formula, symmetry, system, functional, remark, result
tetragonal Ba₂ZrTiN₄, #99, -, r2SCAN+SOC, "The undoped crystal's own electrons and holes change the coefficient by 10 μV/K or more up to 10¹⁸ per cm³ at 900 K, and the second set's often at heavier doping and lower temperature too. Those values hang on the gap, and on giving electrons and holes the same relaxation time. r2SCAN usually makes a gap too narrow. HSE06 gives these bands a gap of 1.86 eV", "undoped Seebeck coefficient (a, 600 K) -409 μV/K; undoped Seebeck coefficient (a, 900 K) -262 μV/K"
monoclinic Sr₂Mg₂Pt, #15, -, r²SCAN, -, resistivity times mean free path along worst axis 32.4 ×10⁻¹⁶ Ω m²
rhombohedral InGa₄PAs₄, #160, at 6 gigapascals, PET-OMAD-S (machine-learned potential), -, volume 21.5 Å³/atom
SnSb4Te7, P-3m1, -, r2SCAN+rVV10, -, volume 32.6 Å³/atom
trigonal CsFeMo₂O₈, #164, -, HSE, -, computed band gap 3.87 eV
monoclinic Pb₅Si₄C₃, #6, at 2 gigapascals, r²SCAN, -, longest distance from C to its first shell of neighbours 1.800 Å; change in volume -3.502 %
huntite-type YSc₃(BO₃)₄, -, -, r²SCAN, -, field gradient Vzz (Y) -4.42 ×10²¹ V/m²; field gradient's asymmetry (Y) 0.00; field gradient Vzz (Sc) -2.05 ×10²¹ V/m²; field gradient's asymmetry (Sc) 0.40; quadrupole coupling size (Sc) 10.9 MHz; highest NQR line (Sc) 2.30 MHz
monoclinic Zr₂Rh₃Cu₄, #12, -, r²SCAN, -, colour CIELAB (L*) 78; colour CIELAB (a*) -2; colour CIELAB (b*) -3; colour CIELAB (C*) 4
orthorhombic ZrTa₂C₂, #71, -, HSE, -, volume 13.8 Å³/atom
orthorhombic Sr₂ZrO₄, #55, -, r²SCAN, -, "rms displacement along one axis (O, 0 K) 5.6 pm; rms displacement along one axis (O, 300 K) 8.0 pm; rms displacement along one axis (Sr, 0 K) 3.8 pm; rms displacement along one axis (Sr, 300 K) 7.7 pm; rms displacement along one axis (Zr, 0 K) 3.5 pm; rms displacement along one axis (Zr, 300 K) 7.5 pm"
CaCu3Ir4O12, Im-3, -, r²SCAN, -, interband ε2 (0.5 eV) 20; interband ε2 (0.75 eV) 17; interband ε2 (1 eV) 11; interband ε2 (1.25 eV) 5.5; interband ε2 (2 eV) 4.6
monoclinic HfTeS₄, #10, -, r2SCAN+rVV10, -, energy above hull 72 meV/atom; cohesive energy 4.44 eV/atom; density 5.08 g/cm³; formation energy with spin-orbit coupling -0.848 eV/atom